Computed values

Task: estimate the r²SCAN result for Ca2RhCu [Amm2].
Answer: spectral reflectance R(λ) at 450 nm 47 %, spectral reflectance R(λ) at 550 nm 53 %, spectral reflectance R(λ) at 633 nm 54 % and spectral reflectance R(λ) at 650 nm 54 %

Q: What does PET-OMAD-S (machine-learned potential) give for BaVSbO₆ [#149]?
A: The mean atomic volume is 14.8 A^3/atom.

Q: What does r2SCAN+U give for FrNiPdF₅ [#74]?
A: The conduction-band density-of-states effective mass is 5.8 m₀, the NC (300 K) is 3.5e+20 cm⁻³, the separation between the lowest conduction band and the next one of the same spin is 0.12 eV, the effective hole mass is 1.5 m₀, the hole density-of-states effective mass is 4.1 m₀ and the effective density of states at the valence band edge at 300 K is 2.1e+20 cm⁻³.

Task: estimate the r²SCAN result for MgCu₅Zn₂ [#71].
Answer: plasma frequency ωp 7.75 eV, Fermi velocity vF (rms) 10.2 ×10⁵ m/s, ρ0λ product 8.68 ×10⁻¹⁶ Ω m², plasma frequency along the direction where it is lowest 7.56 eV, largest principal plasma frequency 7.95 eV and resistivity–mean free path product along the best axis 8.37 ×10⁻¹⁶ Ω m²